Within HSE06, samarium bromide (SmBr₃) (space group Cmcm, #63) (remark: 4f levels left out) is found to have a theoretical least direct gap of 3.90 eV.

Rh₂FeGa intermetallic (space group Fm-3m, #225) was studied in PBEsol+DMFT at 600 K with a fixed double counting, where its magnetic ions' share of the states at the poorer edge of the gap by DMFT, taken as 0 if there is no gap or a wide band sets it equals 0.00 % and its mean lasting moment of the Fe atoms by DMFT equals 3.00 μB.

Within r²SCAN+rVV10, tantalum niobium sulfide (Ta₂NbS₆) (space group C2/m, #12) is found to have an exfoliation energy of 21.9 meV/Å², an exfoliation energy of 72 meV/atom, an exfoliation energy from a better stacking of 23.8 meV/Å², a layer states at Fermi level of 0.38 per eV per atom and a layer work function of 5.46 eV.

Within r²SCAN+rVV10, a film of orthorhombic Ag₂SeO₄ (111) on rhombohedral RbHoS₂ (0001) is found to have a work of separation of 1.18 J/m², a shortest distance across of 2.50 Å and an interface dipole of 3.86 eV.

holmium telluride (HoTe₃) (space group Cmcm, #63) was studied in r2SCAN, where its resistivity at 300 K equals 30.0 μΩ cm.

ScNi₄Ga intermetallic (space group Cmmm, #65) was studied in SevenNet-0 (machine-learned potential), where its lowest optical phonon at the zone centre (negative if imaginary) equals 33.16 cm⁻¹.

Within PET-OMat-S (machine-learned potential), Hf₂Cu₂GeSiBiSb (space group I2₁2₁2₁, #24) is found to have a bulk modulus of 94 GPa.

lithium silver gallium selenide (LiAgGa₂Se₄) (space group I-4, #82) was studied in G₀W₀@HSE06 with spin-orbit coupling, where its inversion energy by G0W0 (negative if inverted) equals 2.81 eV and its margin of the class by G0W0 equals 2.81 eV.